DFT results

When the Sr-Nb-Ir compound SrNb2Ir2 [I4/mmm, No. 139] is calculated with r2SCAN, the energy above the convex hull is 0.0 meV atom⁻¹, the E_coh is 6.28 eV atom⁻¹, the density of states at the Fermi energy is 0.52 per eV per atom, the bare Sommerfeld coefficient is 6.15 mJ/(mol K²), the mass density is 10.26 g cm⁻³ and the ΔH_f (incl. SOC) is -0.497 eV atom⁻¹.